First-principles data

* MgCl2(0001)/tetragonal HfO2(101) junction: r2SCAN+rVV10 work of separation 0.343 J/m2, shortest interfacial contact distance 3.21 Å, dipole-induced potential shift at the interface -0.635 eV
* RaSr3Ti4O12 (P4/mmm): r2SCAN average electron effective mass 0.72 m_0